trigonal Rb3Sr(BO3)2 (P-3m1, No. 164); r²SCAN; electrons per atom (filled shells, Rb 4p) 6.0; band centre from the Fermi level (filled shells, Rb 4p) -9.89 eV; electrons per atom (filled shells, B 2p) 1.1; band centre from the Fermi level (filled shells, B 2p) -3.95 eV; electrons per atom (filled shells, O 2p) 5.0; band centre from the Fermi level (filled shells, O 2p) -2.43 eV
Y4SnN3 (P63/mmc), 119Sn Mössbauer spectrum; r²SCAN; isomer shift against CaSnO3 or SnO2 (Sn) 2.18 mm/s; quadrupole splitting (Sn) 2.90 mm/s; field gradient Vzz (Sn) -35.0 ×10²¹ V/m²; field gradient's asymmetry (Sn) 0.00
monoclinic CuIn2Se4 (C2/m, No. 12); r²SCAN+rVV10; states at the Fermi level per eV per atom of its element (Cu 3d) 0.33; states at the Fermi level per eV per atom of its element (In 5s) 0.015; states at the Fermi level per eV per atom of its element (In 5p) 0.023; states at the Fermi level per eV per atom of its element (Se 4p) 0.21
monoclinic Au4Sb2Te3 (C2/m, No. 12); HSE06; calculated band gap with spin-orbit coupling 0.00 eV